Simulation summary

orthorhombic Rb<sub>5</sub>(HF<sub>2</sub>)F<sub>4</sub>·2H<sub>2</sub>O in Pccn | r2SCAN | oxygen electric field gradient (V<sub>zz</sub>): -11.4 ×10²¹ V/m² | EFG asymmetry parameter η at the O site: 0.94 | O NQCC (absolute value): 7.08 MHz | highest pure quadrupole resonance frequency of oxygen: 1.89 MHz
hexagonal WC | r2SCAN | compression modulus: 405 GPa [lab value: bulk modulus 383 GPa (ceramic, hot-pressed, 2.8 wt% W2C, about 1% porosity)]